DFT-r2SCAN run on SrIrO3 (space group C2/c) finished: hyperbolic window width = 1.15 eV, average imaginary part of the interband relative permittivity (800–2500 nm) = 0.41
DFT-r2SCAN run on Ca3Pt8Sb (space group R3m) finished: hyperbolic window width = 0.00 eV, average imaginary part of the interband relative permittivity (800–2500 nm) = 44
r²SCAN+rVV10 run on Sn3Bi2 (space group Immm) finished: hyperbolic window width = 0.00 eV, average imaginary part of the interband relative permittivity (800–2500 nm) = 72
DFT-r2SCAN run on TiCu4ZnAl2 (space group P4/mmm) finished: hyperbolic window width = 0.00 eV, average imaginary part of the interband relative permittivity (800–2500 nm) = 36
DFT-r2SCAN run on Ta6NbMo2 (space group C2/m) finished: hyperbolic window width = 0.00 eV, average imaginary part of the interband relative permittivity (800–2500 nm) = 44
DFT-r2SCAN run on Ni4Zn3Ga (space group Pmma) finished: hyperbolic window width = 0.00 eV, average imaginary part of the interband relative permittivity (800–2500 nm) = 27
DFT-r2SCAN run on Nb2RhZn (space group P4/mmm) finished: hyperbolic window width = 0.00 eV, average imaginary part of the interband relative permittivity (800–2500 nm) = 54
DFT-r2SCAN run on Ag4Au2Sn3 (space group C2/m) finished: hyperbolic window width = 0.00 eV, average imaginary part of the interband relative permittivity (800–2500 nm) = 42
DFT-r2SCAN run on Mg3Zr2NbN6 (space group C2/m) finished: hyperbolic window width = 0.11 eV, average imaginary part of the interband relative permittivity (800–2500 nm) = 1.5
DFT-r2SCAN run on Ag2InGa2 (space group C2/m) finished: hyperbolic window width = 0.00 eV, average imaginary part of the interband relative permittivity (800–2500 nm) = 41
DFT-r2SCAN run on Zr6AgAl (space group I4/mmm) finished: hyperbolic window width = 0.00 eV, average imaginary part of the interband relative permittivity (800–2500 nm) = 39
DFT-r2SCAN run on PtZn2Ga8 (space group C2/m) finished: hyperbolic window width = 0.00 eV, average imaginary part of the interband relative permittivity (800–2500 nm) = 60
DFT-r2SCAN run on ZrMnAs2 (space group P4/nmm) finished: hyperbolic window width = 0.00 eV, average imaginary part of the interband relative permittivity (800–2500 nm) = 36
DFT-r2SCAN run on YSi3 (space group I4/mmm) finished: hyperbolic window width = 0.00 eV, average imaginary part of the interband relative permittivity (800–2500 nm) = 56
DFT-r2SCAN run on Sr3Ir4Ge4 (space group Immm) finished: hyperbolic window width = 0.00 eV, average imaginary part of the interband relative permittivity (800–2500 nm) = 30
DFT-r2SCAN run on ordered VW0.2Mo0.8 (space group P4/mmm) finished: hyperbolic window width = 0.00 eV, average imaginary part of the interband relative permittivity (800–2500 nm) = 32